We ran DFT-r2SCAN on the Ta-V-Nb-Ru compound TaVNbRu (space group P4mm, #99) (on the lattice of TaVMoRu) and found that its computed energy gap is 0.00 eV.

We ran HSE06 with spin–orbit coupling on holes in Sr3In2O6 (space group I4/mmm) and found that its Seebeck coefficient α for a doping density of 1e+18/cm³ at 900 K is 675 μV K⁻¹, its Seebeck coefficient α for a doping density of 1e+19/cm³ at 900 K is 477 μV K⁻¹, its Seebeck coefficient α for a doping density of 1e+20/cm³ at 900 K is 280 μV K⁻¹ and its Seebeck coefficient α for a doping density of 1e+21/cm³ at 900 K is 102 μV K⁻¹.